First-principles data

At the r²SCAN with HSE06 band edges level, Sn at the Bi position in Cr₄BiRbO₁₄ (space group P2₁/c, no. 14) (assuming phase equilibrium with the bulk decomposition products) shows a formation energy with Fermi level at valence band top (charge 0) of 1.99 eV and a formation energy with Fermi level at valence band top (charge -1) of 4.80 eV. At the r2SCAN level, Al₂AgMgSr (space group Imm2, no. 44) shows an electrons per atom (filled shells, Ag 4d) of 9.8, a band centre from the Fermi level (filled shells, Ag 4d) of -5.32 eV, an electrons per atom (filled shells, Al 3p) of 2.8 and a band centre from the Fermi level (filled shells, Al 3p) of -2.14 eV. According to HSE06, Cu₂Nb₂Sr (space group I4/mmm, no. 139) has a calculated band gap of 0.00 eV. At the r2SCAN level, BaPd4SbAs2 (space group P4/mmm) shows an interband ε2 (0.5 eV) of 48, an interband ε2 (0.75 eV) of 30, an interband ε2 (1 eV) of 29, an interband ε2 (1.25 eV) of 17, an interband ε2 (1.5 eV) of 15 and an interband ε2 (2 eV) of 9.4. According to LDA, a neutral missing Si atom in CaSrSi (space group F4̄3m, no. 216) (vs. pure elements, 24 atoms/cell) (remark: doubtful: it includes the strain energy of another functional's geometry) has a formation energy of 1.75 eV. According to r2SCAN, Mg₇La₄Si₆ (space group C2/m, no. 12) (remark: metallic, and in good metals electrons carry most of the heat) has a bulk over shear modulus of 1.34, a longitudinal sound speed of 5.80 km/s, a transverse sound speed of 3.55 km/s, a mean sound speed of 3.92 km/s, a Debye temperature of 408 K and a minimum lattice thermal conductivity of 0.88 W/(m K). At the r²SCAN+rVV10 with HSE06 band edges level, F-43m InAs(111)A on P6322 BaAl2O4(0001) shows a valence offset (film less substrate) of 3.68 eV and a conduction offset (film less substrate) of -1.66 eV. According to HSE06, a statistically disordered mixed crystal of (VₓAl₁₋ₓ)₂O₃ (x = 0.875) (space group C2/c, no. 15) has a calculated band gap of 2.20 eV.